Calculated properties

At the r2SCAN+rVV10 level, AlGeSe (R-3m) (at 600 K) shows a phonon frequency below which 50% of the heat is carried for a grain size of 100 nm of 77 cm^-1 and a phonon frequency below which 90% of the heat is carried for a grain size of 100 nm of 138 cm^-1.

At the r²SCAN level, Ba3ScIrO6 (R-3c) (at 300 K) shows a phonon frequency below which 50% of the heat is carried for a grain size of 100 nm of 77 cm^-1 and a phonon frequency below which 90% of the heat is carried for a grain size of 100 nm of 257 cm^-1.

According to r²SCAN, monoclinic AgCuPtO4 (C2/m, #12) (T/K = 300) has a phonon frequency below which 50% of the heat is carried for a grain size of 100 nm of 66 cm^-1 and a phonon frequency below which 90% of the heat is carried for a grain size of 100 nm of 251 cm^-1.

According to r2SCAN+rVV10, Ba2AgBi (Fm-3m) (at 300 K) has a phonon frequency below which 50% of the heat is carried for a grain size of 100 nm of 41 cm^-1 and a phonon frequency below which 90% of the heat is carried for a grain size of 100 nm of 76 cm^-1.

According to r²SCAN, hexagonal Sr3(BO3)P (P6_3/mmc, #194) (T/K = 600) has a phonon frequency below which 50% of the heat is carried for a grain size of 100 nm of 60 cm^-1 and a phonon frequency below which 90% of the heat is carried for a grain size of 100 nm of 196 cm^-1.

According to r²SCAN, monoclinic Sr2PdSn2O8 (C2/m, #12) (T/K = 300) has a phonon frequency below which 50% of the heat is carried for a grain size of 100 nm of 74 cm^-1 and a phonon frequency below which 90% of the heat is carried for a grain size of 100 nm of 188 cm^-1.

At the r2SCAN+U level, BaCaVO(PO4)2 (P21/c) (at 600 K) shows a phonon frequency below which 50% of the heat is carried for a grain size of 100 nm of 54 cm^-1 and a phonon frequency below which 90% of the heat is carried for a grain size of 100 nm of 385 cm^-1.

According to r2SCAN+U, Ba4YMn3O12 (R-3m) (at 600 K) has a phonon frequency below which 50% of the heat is carried for a grain size of 100 nm of 66 cm^-1 and a phonon frequency below which 90% of the heat is carried for a grain size of 100 nm of 254 cm^-1.

According to r²SCAN, Mg4B6O12S (I-43m) (at 300 K) has a phonon frequency below which 50% of the heat is carried for a grain size of 100 nm of 141 cm^-1 and a phonon frequency below which 90% of the heat is carried for a grain size of 100 nm of 467 cm^-1.

At the r²SCAN level, trigonal SrSiTeO6 (P312, #149) (T/K = 600) shows a phonon frequency below which 50% of the heat is carried for a grain size of 100 nm of 93 cm^-1 and a phonon frequency below which 90% of the heat is carried for a grain size of 100 nm of 317 cm^-1.

At the r²SCAN level, orthorhombic TaO2 (Pbca, #61) (T/K = 300) shows a phonon frequency below which 50% of the heat is carried for a grain size of 100 nm of 87 cm^-1 and a phonon frequency below which 90% of the heat is carried for a grain size of 100 nm of 291 cm^-1.

At the r²SCAN level, BaSc2(P2O7)2 (P-1) (at 600 K) shows a phonon frequency below which 50% of the heat is carried for a grain size of 100 nm of 96 cm^-1 and a phonon frequency below which 90% of the heat is carried for a grain size of 100 nm of 505 cm^-1.